Au$_5$ZnAl$_2$ (C2/c); r²SCAN; average QTAIM atomic volume of Au 22.7 Å^3; average QTAIM atomic volume of Zn 13.4 Å^3; average QTAIM atomic volume of Al 7.1 Å^3